FeCoSi [P-62m]
functional: DFT-r2SCAN
magnetic moment: 1.03 Bohr magnetons per atom

hexagonal MoMnSi [P-62m]
functional: DFT-r2SCAN
magnetic moment: 0.32 Bohr magnetons per atom

orthorhombic CaMg5Ta2O2N6 [Imm2]
functional: DFT-r2SCAN
magnetic moment: 0.00 Bohr magnetons per atom

rhombohedral Ge3N4 [R-3m]
functional: DFT-r2SCAN
magnetic moment: 0.00 Bohr magnetons per atom

tetragonal MgV4Ir5 [P4/mmm]
functional: DFT-r2SCAN
magnetic moment: 0.17 Bohr magnetons per atom

La2GaN3 [C2/c]
functional: DFT-r2SCAN
magnetic moment: 0.00 Bohr magnetons per atom

Cs2Cu3FeF12 [P1]
functional: r2SCAN+U
magnetic moment: 0.00 Bohr magnetons per atom

triclinic Ca2La2MgTi3O12 [P1]
functional: DFT-HSE06
magnetic moment: 0.00 Bohr magnetons per atom

monoclinic Sc3MgIn2 [C2/m]
functional: DFT-r2SCAN
magnetic moment: 0.00 Bohr magnetons per atom

cubic Fr2CoF6 [Fm-3m]
functional: r2SCAN+U
magnetic moment: 0.11 Bohr magnetons per atom

Tl-2212 (Tl2Ba2CaCu2O8)
functional: vdW-DF2
magnetic moment: 0.00 Bohr magnetons per atom

rutile NiF2
functional: PBE+D3
remark: D3 may have made this false; in its own antiferromagnetic order
magnetic moment: 0.00 Bohr magnetons per atom

(001)-oriented orthorhombic LaCoGe2 surface [Cmcm], 10.5 Å film
functional: DFT-r2SCAN
magnetic moment: 0.13 Bohr magnetons per atom

tetragonal Co5Zn2GaB2 [P4/mbm]
functional: DFT-r2SCAN
magnetic moment: 0.00 Bohr magnetons per atom

monoclinic ScV2O6 [Cm]
functional: r2SCAN+U
magnetic moment: 0.11 Bohr magnetons per atom

tetragonal ZrCo4Ge2 [P4_2/mnm]
functional: DFT-r2SCAN
magnetic moment: 0.91 Bohr magnetons per atom

Y5Ru2In [I4/mcm]
functional: DFT-r2SCAN
magnetic moment: 0.05 Bohr magnetons per atom

monoclinic Ti5Ta2Nb4 [C2/m]
functional: DFT-r2SCAN
magnetic moment: 0.00 Bohr magnetons per atom

L12 CrNi3, +2% uniaxial strain along [001], other dimensions held
functional: WC
magnetic moment: 0.55 Bohr magnetons per atom

cubic ScTi2W [Fm-3m]
functional: DFT-PBEsol
magnetic moment: 0.00 Bohr magnetons per atom

cubic HfMoTc2 [Fm-3m]
functional: DFT-r2SCAN
magnetic moment: 0.00 Bohr magnetons per atom

hexagonal NpF3 [P6_3/mmc]
functional: DFT-r2SCAN
magnetic moment: 1.00 Bohr magnetons per atom

Be2PoTe [Pna21]
functional: HSE06+D3
magnetic moment: 0.00 Bohr magnetons per atom

monoclinic YZnAl [C2/m]
functional: DFT-r2SCAN
magnetic moment: 0.10 Bohr magnetons per atom